First-principles data

1. CaPd on amorphous HfO2: r2SCAN (remark: a learned potential made the glass; this method failed a lab check: effective work function on HfO₂) effective work function 3.325 eV
2. largely disordered Pt3La on a-ZrO2, with 4.5 interfacial O atoms per nm²: r2SCAN (remark: a learned potential made the glass; this method failed its lab check) effective work function 4.651 eV
3. La on a-Al2O3: r2SCAN (remark: a learned potential made the glass; this method failed a lab check: effective work function on HfO₂) effective work function 3.468 eV
4. Co3Si on a-HfSiO4: r2SCAN (remark: a learned potential made the glass; this method failed a lab check: effective work function on HfO₂) effective work function 4.543 eV
5. NbTi on a-ZrO2: r2SCAN (remark: a learned potential made the glass; this method failed a lab check: effective work function on HfO₂) effective work function 3.877 eV
6. crystalline AgAl on a-Al2O3, with 2 interfacial O atoms per nm²: r2SCAN (remark: a learned potential made the glass; this method failed its lab check) effective work function 4.064 eV
7. crystalline HfTa on a-ZrO2, with 7 interfacial O atoms per nm²: r2SCAN (remark: a learned potential made the glass; this method failed its lab check) effective work function 3.536 eV
8. crystalline Mo3ZrC4 on amorphous ZrO2 with 7 O/nm² between them: r2SCAN (remark: a learned potential made the glass; this method failed its lab check) effective work function 4.253 eV
9. Sn3Ru on a-Al2O3: r2SCAN (remark: a learned potential made the glass; this method failed a lab check: effective work function on HfO₂) effective work function 4.458 eV
10. Ta3Rh on amorphous HfO2: r2SCAN (remark: a learned potential made the glass; this method failed a lab check: effective work function on HfO₂) effective work function 3.859 eV
11. NiPd on a-ZrO2: r2SCAN (remark: a learned potential made the glass; this method failed a lab check: effective work function on HfO₂) effective work function 4.62 eV
12. crystalline CuRu on a-Al2O3, with 2 interfacial O atoms per nm²: r2SCAN (remark: a learned potential made the glass; this method failed its lab check) effective work function 5.108 eV
13. crystalline Cu on a-HfO2, with 2 interfacial O atoms per nm²: r2SCAN (remark: a learned potential made the glass; this method failed its lab check) effective work function 5.262 eV